Calculated properties

CsBiTe2 (R3m, rhombohedral) by r2SCAN => volume 41.6 Å³ per atom
PtSi3P2 (P1, triclinic) by r2SCAN => bulk over shear modulus 1.47, longitudinal sound speed 6.81 km/s, transverse sound speed 4.07 km/s, mean sound speed 4.51 km/s, Debye temperature 520 K, minimum lattice thermal conductivity 1.3 W/(m K)